DFT results

r²SCAN predicts that NaSiON in Pna21 has a unit cell volume (Z = 4) of 186.4 Å³.
PBEsol predicts that In4NP3 in Amm2 has a unit cell volume of 362.5 Å³, a number of atoms in the cell of 16 and a volume per atom of 22.66 Å³.
r²SCAN gives Pt3Sb in I4/mmm a unit cell volume of 269.0 Å³ and a number of formula units Z of 4.
PBE+D3 gives Ti2Ag in I4/mmm a unit cell volume (Z = 2) of 99.06 Å³ and a volume per atom of 16.51 Å³.
r²SCAN predicts that Sr3ZrSe5 in C2/m has a unit cell volume (90 atoms) of 2661 Å³ and a volume per atom of 29.57 Å³.
PET-OMat-S (machine-learned potential) gives Rb2SrSn2Se4 in C2/m a unit cell volume (18 atoms) of 624.0 Å³.
PBEsol gives AgCu2Al3 in P-3m1 a unit cell volume (6 atoms) of 84.28 Å³.
PBE gives VP2O7 in P-1 a unit cell volume (20 atoms) of 192.0 Å³.
PBE predicts that L10 MnGa in P4/mmm has a unit cell volume (2 atoms) of 26.92 Å³.
PET-OMAD-S (machine-learned potential) predicts that YPd2Zn in Pmma has a unit cell volume of 145.7 Å³ and a number of atoms in the cell of 8.
PBE predicts that Ti3Nb2N5 in R-3m has a unit cell volume (hexagonal axes) of 302.2 Å³ and a number of atoms in the cell of 30.
r²SCAN gives Ru2Co3PtAl2 in Pmmm a unit cell volume of 99.19 Å³ and a number of formula units Z of 1.